| crystal | symmetry | functional | result |
|---|---|---|---|
| InSc$_4$N$_5$ | I4/m | PET-MAD-S 1.6 (machine-learned potential) | unit-cell volume (20 atoms) 231.5 Å³; volume per atom 11.58 Å³ |
| PdNiGeSi | Pm | PET-OMat-S (machine-learned potential) | unit-cell volume (8 atoms) 114.6 Å³ |
| Zr$_2$FeCoNi$_2$GaAl | Pmm2 | r²SCAN | unit-cell volume (8 atoms) 112.7 Å³ |
| Zn$_2$Al$_2$S$_5$ | C2 | HSE06 | unit-cell volume (18 atoms) 378.4 Å³ |
| HfIr$_3$H | R3m | r²SCAN | unit-cell volume (hexagonal axes, 15 atoms) 194.1 Å³; volume per atom 12.94 Å³ |
| Ga$_4$AlPSb$_4$ | R3m | GGA-PBEsol | unit-cell volume (hexagonal axes) 808.1 Å³; number of formula units Z 3; volume per atom 26.94 Å³ |
| ZrSi$_2$ | P6$_4$22 | MS-PBEl | unit-cell volume 149.5 Å³; number of formula units Z 3 |
| Ca$_4$RhCu | C2/c | r²SCAN | unit-cell volume 674.2 Å³; number of atoms in the cell 24 |